At the r2SCAN level, Ti2TaGe2 (P4/mbm) shows an E above hull of 0.0 meV/atom, a crystal binding energy relative to isolated atoms of 5.66 eV atom⁻¹, a D(EF) of 0.43 per eV per atom, a Sommerfeld constant without mass enhancement of 5.10 mJ/(mol K²), a mass density of 8.75 g/cm3 and a ΔHf (incl. SOC) of -0.647 eV atom⁻¹. At the r2SCAN level, Ho3Os (Pnma) (remark: 4f levels left out) shows an E above hull of 0.0 meV/atom, a D(EF) of 0.63 per eV per atom, a Sommerfeld constant without mass enhancement of 5.88 mJ/(mol K²), a mass density of 11.03 g/cm3 and a ΔHf (incl. SOC) of -0.331 eV atom⁻¹. At the r2SCAN+rVV10 level, TlZrH2Cl8 (C2/m) shows an E above hull of 65 meV/atom, a crystal binding energy relative to isolated atoms of 3.28 eV atom⁻¹, a D(EF) of 0.13 per eV per atom, a Sommerfeld constant without mass enhancement of 3.8 mJ/(mol K²), a mass density of 3.23 g/cm3 and a ΔHf (incl. SOC) of -1.307 eV atom⁻¹. According to r2SCAN, Rh5Pt4 (I4/mmm) has an E above hull of 5 meV/atom, a crystal binding energy relative to isolated atoms of 5.57 eV atom⁻¹, a D(EF) of 1.64 per eV per atom, a Sommerfeld constant without mass enhancement of 34.83 mJ/(mol K²), a mass density of 16.54 g/cm3 and a ΔHf (incl. SOC) of -0.024 eV atom⁻¹. According to r2SCAN+U, Ba2FeInO5 (Imma) has a constant-volume heat capacity at 50 K of 46.8 J/(mol K), a constant-volume heat capacity at 100 K of 105.3 J/(mol K), a constant-volume heat capacity at 200 K of 163.8 J/(mol K), a constant-volume heat capacity at 298 K of 189.0 J/(mol K), a constant-volume heat capacity at 600 K of 214.2 J/(mol K) and a constant-volume heat capacity at 1000 K of 220.5 J/(mol K). According to r2SCAN, SrLa12Ni6 (Im-3) has an E above hull of 39 meV/atom, a crystal binding energy relative to isolated atoms of 4.21 eV atom⁻¹, a D(EF) of 1.37 per eV per atom, a Sommerfeld constant without mass enhancement of 61.4 mJ/(mol K²) and a mass density of 6.09 g/cm3. According to r2SCAN+rVV10, Tl3AgU2Se6 (C2/m) has an E above hull of 26 meV/atom, a crystal binding energy relative to isolated atoms of 4.18 eV atom⁻¹, a D(EF) of 0.17 per eV per atom, a Sommerfeld constant without mass enhancement of 4.8 mJ/(mol K²), a mass density of 8.17 g/cm3 and a ΔHf (incl. SOC) of -0.954 eV atom⁻¹. At the r2SCAN level, MgAg7Ga2Sn2 (Cmmm) shows an E above hull of 82 meV/atom, a crystal binding energy relative to isolated atoms of 2.80 eV atom⁻¹, a D(EF) of 0.33 per eV per atom, a Sommerfeld constant without mass enhancement of 9.4 mJ/(mol K²), a mass density of 8.41 g/cm3 and a ΔHf (incl. SOC) of 0.034 eV atom⁻¹.